Computed values

Measurements on Ta2O5 (phase not stated) find a refractive index of 2.24 (single crystal, at 514.5 nm) and an electronic permittivity of 4.84 (from refractive index squared).
Task: estimate the r2SCAN shifted to the HSE06 gap result for Ta2O5 (space group Pbam).
Answer: static index of refraction (electronic only) 1.88, electronic contribution to the dielectric constant 3.53, refractive index at 589 nm 1.92, Δn(λ → ∞) 0.080, Δn(589 nm) 0.089 and constringence 29

Q: What does r2SCAN+U give for tetragonal Sr4Fe3MoO12 (strontium iron molybdenum oxide) (space group P4/mmm)?
A: The absolute value of eQV_zz/h at the molybdenum nucleus is 0.504 MHz and the highest zero-field quadrupole resonance frequency of the Mo nuclei is 0.151 MHz.

Q: What does PBEsol give for rhombohedral intermetallic CdLaPd2 (space group R-3m)?
A: The formation energy from the elements is -0.64 eV/atom.

Task: estimate the mBEEF result for rhombohedral Al2 C1 N1 O1 Sc1 (space group R-3m) (under uniaxial strain of +3% in the [11-20] direction, other dimensions fixed).
Answer: computed Eg (direct) 0.957 eV

Task: estimate the HSE06 result for the (100) surface of K2Co(CO3)2·4H2O (space group P21/c) (ending in H over O, from the bulk band edges).
Answer: surface EA 0.90 eV

Q: What does r2SCAN give for Ti5Sb (space group P-62m)?
A: The absorption cross section per unit volume of a small sphere in water from 400 to 700 nm is 13 μm²/μm³ and the absorption cross section per unit volume of a small sphere in water from 700 to 1350 nm is 4.2 μm²/μm³.

Q: What does LDA give for Cu2CrS4 (space group P-42m) (+1% biaxial strain in the (001) plane)?
A: The computed Eg (direct) is 0.435 eV.

Q: What does HSE06 give for monoclinic intermetallic AgAl4 (space group C2/m)?
A: The computed band gap is 0.00 eV.